DFT results

Formula  Symmetry  Theory  Main component V$_{zz}$ of the EFG tensor at Ni [×10²¹ V/m²]  Electric field gradient asymmetry η at the nickel nucleus  Unsigned quadrupole coupling constant (QCC) of Ni [MHz]  Highest ν$_{NQR}$(Ni) [MHz]  Main component V$_{zz}$ of the EFG tensor at Ga [×10²¹ V/m²]  Electric field gradient asymmetry η at the gallium nucleus
monoclinic La$_8$NiGa$_2$  C2/m  DFT (r2SCAN)  -1.63  0.24  6.39  3.22  -3.15  0.83